Simulation summary

ordered Hg0.5Cd0.5Te [P3m1] was studied in r2SCAN+rVV10, where its mean force-constant self-term for Hg equals 61 N/m, its mean force-constant self-term for Cd equals 75 N/m and its mean force-constant self-term for Te equals 103 N/m.

Within r2SCAN+rVV10, Ag2ZnSnTe2S2 [Fmm2] is found to have a mean force-constant self-term for Ag of 52 N/m, a mean force-constant self-term for Zn of 82 N/m, a mean force-constant self-term for Sn of 164 N/m, a mean force-constant self-term for Te of 111 N/m and a mean force-constant self-term for S of 119 N/m.

vanthoffite Na6Mg(SO4)4 was studied in r²SCAN, where its mean force-constant self-term for Na equals 51 N/m, its mean force-constant self-term for Mg equals 152 N/m, its mean force-constant self-term for S equals 1270 N/m and its mean force-constant self-term for O equals 366 N/m.

Within r2SCAN+rVV10, Ba2CdS3 [Pnma] is found to have a mean force-constant self-term for Ba of 72 N/m, a mean force-constant self-term for Cd of 102 N/m and a mean force-constant self-term for S of 85 N/m.